{"compound": "YCu2Sb2O4Se2", "space_group": "I4/mmm", "method": "r2SCAN+rVV10", "energy width ΔE of the hyperbolic window [eV]": 0.55, "interband ε2 averaged over 800–2500 nm": 5.7}
{"compound": "Sr₂CuIn₇", "space_group": "P-4m2", "method": "r2SCAN", "energy width ΔE of the hyperbolic window [eV]": 0.00, "interband ε2 averaged over 800–2500 nm": 29}
{"compound": "CaCu₄Ga", "space_group": "P-6m2", "method": "r2SCAN", "energy width ΔE of the hyperbolic window [eV]": 0.00, "interband ε2 averaged over 800–2500 nm": 32}
{"compound": "Y₃ScAu₄", "space_group": "P4/mmm", "method": "r2SCAN", "energy width ΔE of the hyperbolic window [eV]": 0.00, "interband ε2 averaged over 800–2500 nm": 29}
{"compound": "ScW₂Mo₃", "space_group": "P4/mmm", "method": "r2SCAN", "energy width ΔE of the hyperbolic window [eV]": 0.00, "interband ε2 averaged over 800–2500 nm": 50}
{"compound": "YSc2Pd4Ga", "space_group": "R-3m", "method": "r2SCAN", "energy width ΔE of the hyperbolic window [eV]": 0.00, "interband ε2 averaged over 800–2500 nm": 41}
{"compound": "YNiCu₁₁", "space_group": "C2/m", "method": "r2SCAN", "energy width ΔE of the hyperbolic window [eV]": 0.00, "interband ε2 averaged over 800–2500 nm": 52}
{"compound": "Zr2V3Ru", "space_group": "R-3m", "method": "r2SCAN", "energy width ΔE of the hyperbolic window [eV]": 0.00, "interband ε2 averaged over 800–2500 nm": 51}
{"compound": "La4P2TeS", "space_group": "P2/m", "method": "r2SCAN+rVV10", "energy width ΔE of the hyperbolic window [eV]": 0.00, "interband ε2 averaged over 800–2500 nm": 4.4}
{"compound": "YMgNi2Ge2", "space_group": "P-3m1", "method": "r2SCAN", "energy width ΔE of the hyperbolic window [eV]": 0.00, "interband ε2 averaged over 800–2500 nm": 21}
{"compound": "Sc₂RhPd", "space_group": "P4/mmm", "method": "r2SCAN", "energy width ΔE of the hyperbolic window [eV]": 0.00, "interband ε2 averaged over 800–2500 nm": 26}
{"compound": "Sr₃Pd₈Au", "space_group": "R-3m", "method": "r2SCAN", "energy width ΔE of the hyperbolic window [eV]": 0.00, "interband ε2 averaged over 800–2500 nm": 33}
{"compound": "Sc₂HfPd", "space_group": "P4/mmm", "method": "r2SCAN", "energy width ΔE of the hyperbolic window [eV]": 0.00, "interband ε2 averaged over 800–2500 nm": 43}
{"compound": "ScZrAg₂", "space_group": "P4mm", "method": "r2SCAN", "energy width ΔE of the hyperbolic window [eV]": 0.00, "interband ε2 averaged over 800–2500 nm": 32}
{"compound": "Sc₅Zn₂Sb", "space_group": "I4/mcm", "method": "r2SCAN", "energy width ΔE of the hyperbolic window [eV]": 0.00, "interband ε2 averaged over 800–2500 nm": 40}
{"compound": "NdNi₂Sb₂", "space_group": "I4/mmm", "method": "r2SCAN", "energy width ΔE of the hyperbolic window [eV]": 0.00, "interband ε2 averaged over 800–2500 nm": 27}
{"compound": "SrCa₂YPd", "space_group": "P4/mmm", "method": "r2SCAN", "energy width ΔE of the hyperbolic window [eV]": 0.00, "interband ε2 averaged over 800–2500 nm": 32}
{"compound": "CaYNi₄Sn₂", "space_group": "P-6m2", "method": "r2SCAN", "energy width ΔE of the hyperbolic window [eV]": 0.00, "interband ε2 averaged over 800–2500 nm": 13}
{"compound": "ZnIn8Bi2", "space_group": "Immm", "method": "r2SCAN", "energy width ΔE of the hyperbolic window [eV]": 0.00, "interband ε2 averaged over 800–2500 nm": 90}
{"compound": "Zn3Al2", "space_group": "R-3m", "method": "r2SCAN", "energy width ΔE of the hyperbolic window [eV]": 0.00, "interband ε2 averaged over 800–2500 nm": 73}
{"compound": "LaRhGa₆", "space_group": "P4/mmm", "method": "r2SCAN", "energy width ΔE of the hyperbolic window [eV]": 0.00, "interband ε2 averaged over 800–2500 nm": 42}
{"compound": "Ca4LaPd5", "space_group": "P4/mmm", "method": "r2SCAN", "energy width ΔE of the hyperbolic window [eV]": 0.00, "interband ε2 averaged over 800–2500 nm": 36}
{"compound": "HgInCl", "space_group": "I4/mmm", "method": "r2SCAN+rVV10", "energy width ΔE of the hyperbolic window [eV]": 0.35, "interband ε2 averaged over 800–2500 nm": 0.33}
{"compound": "Sc₂Pd₂Ga₃Al", "space_group": "Cm", "method": "r2SCAN", "energy width ΔE of the hyperbolic window [eV]": 0.00, "interband ε2 averaged over 800–2500 nm": 30}